formula & space group & theory & bulk modulus B_0 [GPa] \\
\hline
intermetallic Co₃Ni₇ & C2/m, #12 & PET-OMat-S (machine-learned potential) & 191 \\
intermetallic NbAl₂ & Cmmm, #65 & r²SCAN & 136 \\
Hf₄C₂TeSe & P-6m2, #187 & r²SCAN & 159 \\
Ge2ON2 & Cc & r²SCAN & 107 \\
YAgAl & P-62m & HSE & 80 \\
IrP₂ (iridium phosphide) & Fdd2, #43 & r²SCAN & 208 \\
intermetallic TaPtCu₄ & F-43m, #216 & r²SCAN & 220 \\
InGaS₃ (indium gallium sulfide) & P6₁, #169 & r2SCAN+rVV10 & 36 \\
BaCaOS & P6₃mc, #186 & SevenNet-l3i5 (machine-learned potential) & 46 \\
RbNbTeO₆ & Imma, #74 & r²SCAN & 124 \\
Sc₂Ti₂O₇ (scandium titanium oxide) & C2/m, #12 & r²SCAN & 168 \\
intermetallic K₂MgCdBi₂ & P-4m2, #115 & PET-OMAD-S (machine-learned potential) & 20 \\